Simulation summary

PBE predicts that barium zirconium ruthenium oxide (Ba2ZrRuO6) (P4/mmm, No. 123) has a unit cell volume (Z = 1) of 142.7 Å³ and a volume per atom of 14.27 Å³. PET-OMat-S (machine-learned potential) gives potassium thorium copper sulfide (K2ThCu2S4) (C2/m, No. 12) a cell volume V (18 atoms) of 422.0 Å³. r²SCAN+rVV10 predicts that lanthanum yttrium phosphide (La3YP4) (Cmmm, No. 65) has a unit-cell volume (16 atoms) of 423.0 Å³ and a volume per atom of 26.44 Å³. r2SCAN gives Ag2S3Mo3O16 (C2, No. 5) a cell volume of 678.5 Å³ and a number of atoms in the cell of 48. r2SCAN gives intermetallic Sr3CaAu (Cm, No. 8) a cell volume (Z = 4) of 854.0 Å³. r2SCAN gives defect chalcopyrite HgIn2Te4 a unit-cell volume (14 atoms) of 507.6 Å³. r2SCAN predicts that intermetallic MgAu2Sn (Pm, No. 6) has a unit cell volume (Z = 1) of 80.76 Å³. MS0 predicts that intermetallic TaRu5Al4 (P4/mmm, No. 123) has a conventional cell volume (10 atoms) of 137.7 Å³.